Simulation summary

| Compound | Symmetry | Functional | Result |
|---|---|---|---|
| LaY2Li2Ag | I4mm | PET-OMat-S (machine-learned potential) | conventional cell volume (24 atoms) 626.5 Å³ |
| YAu2Zn3 | C2/m | r2SCAN meta-GGA | cell volume V (24 atoms) 435.8 Å³ |
| Mg4NiSiH4 | C2/m | r2SCAN meta-GGA | unit cell volume 511.2 Å³; number of formula units Z 4 |
| La3Cu3Bi4 | I-43d | MACE-MPA-0 (machine-learned potential) | unit-cell volume 1036 Å³; number of atoms in the cell 40 |
| TlCeNiF6 | P-31c | r²SCAN+U | volume of the unit cell 338.6 Å³; number of atoms in the cell 18 |
| PdCd3 | Fmmm | r²SCAN+SOC | volume of the conventional unit cell 296.3 Å³; number of atoms in the cell 16 |
| Sr2Ni4Si3Ge | Amm2 | MACE-MPA-0 (machine-learned potential) | unit cell volume (20 atoms) 344.4 Å³ |
| Zr2CuAg | P4mm | r2SCAN meta-GGA | unit cell volume 74.76 Å³; number of formula units Z 1; volume per atom 18.69 Å³ |
| Ba3Cu2S2F4 | Cmmm | r2SCAN meta-GGA | cell volume V (Z = 2) 480.3 Å³; volume per atom 21.83 Å³ |
| MgPdGa | P-6m2 | HSE06 hybrid DFT | unit-cell volume 49.53 Å³; number of formula units Z 1 |
| wurtzite GeC | - | MACE-MPA-0 (machine-learned potential) | unit cell volume (Z = 2) 49.68 Å³ |
| Ba2SI2 | Ibam | DFT (PBE) | cell volume V (20 atoms) 922.5 Å³ |
| Sc2CoNi | Fm-3m | DFT (PBE) | unit cell volume (Z = 4) 248.5 Å³ |
| Ta3NbC4 | Pm-3m | PET-OMAD-S (machine-learned potential) | volume of the conventional unit cell 87.68 Å³; number of formula units Z 1; volume per atom 10.96 Å³ |
| A7 Sb | - | r2SCAN meta-GGA | volume of the conventional unit cell (hexagonal axes) 190.4 Å³; number of atoms in the cell 6 |
| LiAgMnF4 | P4122 | PBE+U | cell volume V (Z = 4) 383.6 Å³ |
| LiNaMoSe4 | I-4 | DFT (PBEsol) | cell volume (14 atoms) 433.9 Å³ |
| ReNiAl2 | I4/mmm | r2SCAN meta-GGA | volume of the conventional unit cell 208.5 Å³; number of atoms in the cell 16; volume per atom 13.03 Å³ |
| rock salt PbTe | Fm-3m | DFT-LDA | unit cell volume 256.5 Å³; number of formula units Z 4; volume per atom 32.06 Å³ |
| Na3BN2 | P21/c | r2SCAN meta-GGA | conventional cell volume 326.2 Å³; number of formula units Z 4; volume per atom 13.59 Å³ |
| beta-Si3N4 | P63/m | r2SCAN meta-GGA | unit-cell volume 145.6 Å³; number of formula units Z 2; volume per atom 10.40 Å³ |
| CoPdNi5 | Imm2 | EAM (force field) | unit cell volume 162.4 Å³; number of atoms in the cell 14 |
| Nb2O5 | Pmmn | MACE-MPA-0 (machine-learned potential) | volume of the unit cell (Z = 2) 206.1 Å³ |
| HfTiSi2O8 | I-4m2 | MS2 | unit cell volume 245.2 Å³; number of formula units Z 2 |